1. In2 S1 Se1 (No. 15): r²SCAN+rVV10 formation energy ΔE_cp relative to the most competing phases 26 meV/atom
2. Co2 O6 Te1 (No. 14): r²SCAN+U+rVV10 maximum on-site magnetic moment 2.80 μB, spontaneous magnetization 0.00 T
3. B1 C2 Sc2 (No. 139): MACE-MPA-0 (machine-learned potential) E_f -0.63 eV/atom
4. CsBa2Ta3O10 (P4/mmm): r²SCAN (remark: or more) maximum directional electron effective mass 50 m_e, largest principal effective mass of holes 50 m_e